First-principles data

Formula  Symmetry  System  Functional  Result
NaCuO  I4/mmm  neutral O vacancy, 36-atom cell  DFT-PBE  theoretical widest DOS gap near the Fermi level E_F 1.429 eV; theoretical highest occupied to lowest unoccupied eigenvalue gap 1.429 eV
Mg3NF3  Pm-3m  -  PBE+D3(BJ)  theoretical widest DOS gap near the Fermi level E_F 3.880 eV; theoretical highest occupied to lowest unoccupied eigenvalue gap 3.880 eV
Li5TaO5  C2/m  neutral Ta interstitial, 33-atom cell  WC  theoretical widest DOS gap near the Fermi level E_F 1.552 eV; theoretical highest occupied to lowest unoccupied eigenvalue gap 0.000 eV
Al3As2P  P3m1  point defect Fe_Al (next to 3 As and 1 P), 1-in-12 replacement  DFT-HSE06  theoretical widest DOS gap near the Fermi level E_F 1.051 eV; theoretical highest occupied to lowest unoccupied eigenvalue gap 1.051 eV; total magnetic moment per cell 5 μ_B; highest spin magnetic moment among all atomic sites 3.756 μ_B